Simulation summary

Formula & Space group & Case & Theory & Thermopower at 900 K for a doping level of 1e+18 cm⁻³ [uV/K] & Thermopower at 900 K for a doping level of 1e+19 cm⁻³ [uV/K] & Thermopower at 900 K for a doping level of 1e+20 cm⁻³ [uV/K] & Thermopower at 900 K for a doping level of 1e+21 cm⁻³ [uV/K] \\
\hline
SnB$_{2}$S$_{4}$ & Cccm & positive charge carriers (holes) & r2SCAN+SOC & 685 & 486 & 290 & 106 \\